| Formula | Space group | Method | Density of electronic states g(E) within roughly 0.4 eV on either side of the Fermi level [states/eV per atom] |
|---|---|---|---|
| BiSnIn | Pnma | DFT (r2SCAN) | 0.510 |